Crystal & Symmetry & Functional & Result \\
\hline
strontium indium tungsten oxide Sr2InWO6 & P2_1/c, monoclinic & r²SCAN+U & minimum tungsten–oxygen bond distance d_min 1.92 angstrom; minimum indium–oxygen bond distance d_min 2.13 angstrom; minimum strontium–oxygen bond distance d_min 2.49 angstrom \\
Zr4GeSb7 & Pm, monoclinic & r²SCAN & minimum germanium–antimony bond distance d_min 2.79 angstrom; minimum zirconium–germanium bond distance d_min 2.87 angstrom; shortest Sb–Sb distance 2.92 angstrom; minimum zirconium–antimony bond distance d_min 2.96 angstrom \\